{"compound": "Si2CN4(100) on BaS(100)", "method": "r2SCAN+rVV10 with HSE06 band edges", "barrier height for holes going from Si2CN4 to BaS [eV]": -1.18, "barrier height for electrons going from BaS to Si2CN4 [eV]": 1.53}
{"compound": "SrWO4(001) on ZnGeN2(010)", "method": "r2SCAN+rVV10 with HSE06 band edges", "barrier height for holes going from SrWO4 to ZnGeN2 [eV]": -1.65, "barrier height for electrons going from ZnGeN2 to SrWO4 [eV]": 1.03}
{"compound": "InGaAs2(112) [zincblende (110)] on AgInS2(110), lattice match 2", "method": "r2SCAN+rVV10", "remark": "not checked against measurements", "barrier height for holes going from InGaAs2 to AgInS2 [eV]": 0.67, "barrier height for electrons going from AgInS2 to InGaAs2 [eV]": 0.12}
{"compound": "KDyS2(0001) on CaAgP(10-10)", "method": "r2SCAN+rVV10 with HSE06 band edges", "remark": "4f levels left out", "barrier height for holes going from KDyS2 to CaAgP [eV]": -2.33, "barrier height for electrons going from CaAgP to KDyS2 [eV]": 0.689}
{"compound": "I41/amd TiO2(112) on I41/a CaWO4(001)", "method": "r2SCAN+rVV10 with HSE06 band edges", "barrier height for holes going from TiO2 to CaWO4 [eV]": 0.86, "barrier height for electrons going from CaWO4 to TiO2 [eV]": -1.13}
{"compound": "P-4m2 Ga2AsP(112) [zincblende (110)] on P-4m2 AlInP2(112) [zincblende (110)], fit 2", "method": "r2SCAN+rVV10 with dielectric-dependent hybrid r2SCAN band edges", "remark": "not checked against measurements", "barrier height for holes going from Ga2AsP to AlInP2 [eV]": 0.50, "barrier height for electrons going from AlInP2 to Ga2AsP [eV]": -0.02}
{"compound": "BaTe(100) on triclinic HfZrO4(001) [baddeleyite (001)]", "method": "r2SCAN+rVV10 with HSE06 band edges", "barrier height for holes going from BaTe to HfZrO4 [eV]": 2.53, "barrier height for electrons going from HfZrO4 to BaTe [eV]": -0.793}
{"compound": "P4/ncc Sr3SiO5(100) on Cmc21 Gd3GaO6(110)", "method": "r2SCAN+rVV10 with HSE06 band edges", "remark": "4f levels left out", "barrier height for holes going from Sr3SiO5 to Gd3GaO6 [eV]": 1.72, "barrier height for electrons going from Gd3GaO6 to Sr3SiO5 [eV]": 2.00}
{"compound": "Sr2Ta2O7(010) on ZnSe(110)", "method": "r2SCAN+rVV10 with HSE06 band edges", "barrier height for holes going from Sr2Ta2O7 to ZnSe [eV]": -2.70, "barrier height for electrons going from ZnSe to Sr2Ta2O7 [eV]": -0.682}
{"compound": "AgAlTe2(101) on AgGaTe2(101), lattice match 2", "method": "HSE06", "remark": "not checked against measurements", "barrier height for holes going from AgAlTe2 to AgGaTe2 [eV]": -0.23, "barrier height for electrons going from AgGaTe2 to AgAlTe2 [eV]": 0.67}
{"compound": "Ge2Sb2Te5(0001) on InP(111)B", "method": "r2SCAN+rVV10 with HSE06 band edges", "barrier height for holes going from Ge2Sb2Te5 to InP [eV]": 0.07, "barrier height for electrons going from InP to Ge2Sb2Te5 [eV]": -0.98}
{"compound": "cubic ZrO2(110) on cubic C(110)", "method": "r2SCAN+rVV10 with HSE06 band edges", "barrier height for holes going from ZrO2 to C [eV]": -3.09, "barrier height for electrons going from C to ZrO2 [eV]": -3.40}
{"compound": "AgInS2(110) on AgGaSe2(110), lattice match 2", "method": "r2SCAN+rVV10 with HSE06 band edges", "remark": "not checked against measurements", "barrier height for holes going from AgInS2 to AgGaSe2 [eV]": -0.34, "barrier height for electrons going from AgGaSe2 to AgInS2 [eV]": -0.27}
{"compound": "MnSe(100) on Ge(100)", "method": "r2SCAN+rVV10 with HSE06 band edges", "barrier height for holes going from MnSe to Ge [eV]": -1.10, "barrier height for electrons going from Ge to MnSe [eV]": 0.427}
{"compound": "Pnnm CaCl2(100) on I-42d CuGaSe2(101), fit 2", "method": "r2SCAN+rVV10 with HSE06 band edges", "barrier height for holes going from CaCl2 to CuGaSe2 [eV]": -2.74, "barrier height for electrons going from CuGaSe2 to CaCl2 [eV]": 2.94}
{"compound": "InPO4(010) on MgF2(101)", "method": "r2SCAN+rVV10 with HSE06 band edges", "barrier height for holes going from InPO4 to MgF2 [eV]": 1.60, "barrier height for electrons going from MgF2 to InPO4 [eV]": -3.50}